First-principles data

Within r²SCAN+D3(BJ)-ATM, orthorhombic La₄Au₂Zn₃Ag₃ in Fmm2 is found to have a unit cell volume (48 atoms) of 1123 Å³ and a volume per atom of 23.40 Å³.

Within r2SCAN meta-GGA, monoclinic terbium oxide hydroxide is found to have a unit cell volume of 89.52 Å³ and a number of atoms in the cell of 8.

hexagonal boron monoarsenide (BAs) in P6₃/mmc was studied in rVV10, where its cell volume equals 75.94 Å³ and its number of formula units Z equals 2.

Within HSE06 hybrid DFT, KRhS2 in P-3m1 is found to have a unit-cell volume (Z = 1) of 80.29 Å³.

Within rVV10, rhombohedral Sn₂SSe in R3m is found to have a volume of the unit cell (hexagonal axes) of 344.6 Å³ and a number of formula units Z of 3.

Within r2SCAN meta-GGA, rhombohedral SrCaNBr in R3m is found to have a conventional cell volume (hexagonal axes) of 268.6 Å³ and a number of formula units Z of 3.

Fe3Ge in Pm-3n was studied in r2SCAN meta-GGA, where its unit cell volume equals 98.84 Å³ and its number of atoms in the cell equals 8.

rhombohedral Sr₄NiPt in R3̄m was studied in DFT (PBEsol), where its unit-cell volume (hexagonal axes, Z = 3) equals 644.6 Å³.

tetragonal Ge₃C in P4̄m2 was studied in DFT (PBEsol), where its volume of the unit cell equals 67.32 Å³, its number of formula units Z equals 1 and its volume per atom equals 16.83 Å³.

triclinic C₁₀H₁₂FeN₆O₂PdS₄ in P1̄ was studied in r²SCAN+rVV10, where its cell volume (Z = 1) equals 439.2 Å³ and its volume per atom equals 12.20 Å³.

trigonal TiCu₄As₂P₂ in P3m1 was studied in r²SCAN+rVV10, where its volume of the conventional unit cell equals 1099 Å³ and its number of formula units Z equals 8.

Within revTPSS, antifluorite Rb2Se in Fm-3m is found to have a volume of the conventional unit cell of 531.5 Å³ and a number of atoms in the cell of 12.